SevenNet-l3i5 (machine-learned potential) gives Ir3CuAl4 (#139) (I4/mmm order with 42% unlike pairs) a total-energy difference E − E(ordered P4/mmm) of 17.66 meV per atom.